{"compound": "tetragonal P3 Ru4 Y1", "space_group": "P4/mmm", "method": "r²SCAN", "cell volume per atom [Å³ per atom]": 15.0}